{"compound": "fluorite-type CoSi₂", "space_group": "Fm3̄m", "method": "vdW-DF-cx", "unit cell volume [Å³]": 151.4, "number of formula units Z": 4, "volume per atom [Å³]": 12.62}
{"compound": "LaPd6Ge4", "space_group": "P-6m2", "method": "r²SCAN", "cell volume V (11 atoms) [Å³]": 184.8}
{"compound": "Cs₂Li₃I₅", "space_group": "C2/m", "method": "PET-OMat-S (machine-learned potential)", "unit cell volume (20 atoms) [Å³]": 811.6}
{"compound": "Cs₂Rb₃Sr₂Ta₂O₈F₃", "space_group": "C2/m", "method": "PBE0", "conventional cell volume (Z = 2) [Å³]": 991.2}
{"compound": "In4As3Sb", "space_group": "Fmm2", "method": "PET-OMat-S (machine-learned potential)", "unit cell volume [Å³]": 1002, "number of atoms in the cell": 32, "volume per atom [Å³]": 31.30}
{"compound": "Li₂PtO₂", "space_group": "Immm", "method": "PBEsol", "cell volume V [Å³]": 103.8, "number of formula units Z": 2}
{"compound": "SrTiSiO₅", "space_group": "C2/c", "method": "HSE06+D3", "unit cell volume (32 atoms) [Å³]": 378.6, "volume per atom [Å³]": 11.83}
{"compound": "KLaZr₂O₆", "space_group": "I4̄2m", "method": "PBEsol", "volume of the conventional unit cell (Z = 2) [Å³]": 272.2}
{"compound": "Li4Zn5Si3", "space_group": "Pmm2", "method": "r²SCAN+rVV10", "unit cell volume [Å³]": 174.6, "number of formula units Z": 1}
{"compound": "Ge", "space_group": "P4₁2₁2", "method": "r²SCAN", "conventional cell volume (20 atoms) [Å³]": 465.4}
{"compound": "Pt₂Al", "space_group": "Pnma", "method": "PBE", "volume of the conventional unit cell [Å³]": 179.3, "number of formula units Z": 4}
{"compound": "Co₂Pt₉Cu", "space_group": "P4/mmm", "method": "r²SCAN", "cell volume [Å³]": 173.6, "number of atoms in the cell": 12, "volume per atom [Å³]": 14.47}
{"compound": "Ti3Co3Si2Ge", "space_group": "P-6", "method": "MACE-MPA-0 (machine-learned potential)", "unit cell volume [Å³]": 119.1, "number of atoms in the cell": 9, "volume per atom [Å³]": 13.23}
{"compound": "Ba₃PdAs", "space_group": "P2₁/c", "method": "r²SCAN+rVV10", "conventional cell volume [Å³]": 723.2, "number of formula units Z": 4}
{"compound": "Rb₃As₂I₉", "space_group": "P3̄m1", "method": "r²SCAN+rVV10", "cell volume V (Z = 1) [Å³]": 565.7}
{"compound": "NiTa₈Se₈", "space_group": "Pnma", "method": "r²SCAN", "unit cell volume [Å³]": 1340, "number of atoms in the cell": 68}
{"compound": "La₄Bi₃As", "space_group": "Cmmm", "method": "r²SCAN+rVV10", "unit cell volume [Å³]": 553.1, "number of atoms in the cell": 16}
{"compound": "BaAl₄", "space_group": "I4/mmm", "method": "r²SCAN+D4", "volume of the unit cell [Å³]": 233.3, "number of formula units Z": 2}
{"compound": "Zr₃N₂", "space_group": "R3m", "method": "r²SCAN+rVV10", "cell volume V (hexagonal axes) [Å³]": 217.6, "number of atoms in the cell": 15}
{"compound": "LaCoPO", "space_group": "P4/nmm", "method": "PBEsol", "volume of the unit cell [Å³]": 126.6, "number of atoms in the cell": 8}
{"compound": "BaAuCdGe2", "space_group": "I-4m2", "method": "r²SCAN", "volume of the conventional unit cell [Å³]": 236.6, "number of formula units Z": 2}
{"compound": "Pd₄AuIn", "space_group": "C2/m", "method": "r²SCAN+rVV10", "unit cell volume (12 atoms) [Å³]": 189.5}
{"compound": "Cr3Si-type Mo₃Os", "method": "PBE", "cell volume V (Z = 2) [Å³]": 124.6, "volume per atom [Å³]": 15.57}
{"compound": "BaTaN3", "space_group": "Cmcm", "method": "PBEsol", "cell volume (Z = 4) [Å³]": 348.9}
{"compound": "SbAs3Se6", "space_group": "P21/m", "method": "r²SCAN+rVV10", "cell volume V [Å³]": 513.2, "number of formula units Z": 2, "volume per atom [Å³]": 25.66}
{"compound": "MnFe₅Al₆", "space_group": "Cmmm", "method": "r²SCAN", "unit cell volume [Å³]": 311.0, "number of formula units Z": 2, "volume per atom [Å³]": 12.96}
{"compound": "MoCoRh₅In", "space_group": "Pmmm", "method": "PBEsol", "unit cell volume [Å³]": 111.2, "number of atoms in the cell": 8, "volume per atom [Å³]": 13.90}
{"compound": "InAl₄PAs₄", "space_group": "R3m", "method": "r²SCAN", "unit-cell volume (hexagonal axes) [Å³]": 702.8, "number of atoms in the cell": 30, "volume per atom [Å³]": 23.43}
{"compound": "NiAuAgIn", "space_group": "I4̄m2", "method": "HISS", "unit cell volume [Å³]": 130.4, "number of atoms in the cell": 8}
{"compound": "Ra2TlTaO6", "space_group": "Fm-3m", "method": "PET-MAD-S 1.6 (machine-learned potential)", "unit cell volume [Å³]": 630.9, "number of atoms in the cell": 40}
{"compound": "Li2BaGeO4", "space_group": "P3121", "method": "r²SCAN", "unit cell volume (Z = 3) [Å³]": 313.7}
{"compound": "Sb2SSeTe", "space_group": "R3m", "method": "PET-MAD-S 1.6+D3(BJ) (machine-learned potential)", "cell volume V (hexagonal axes, 15 atoms) [Å³]": 416.6}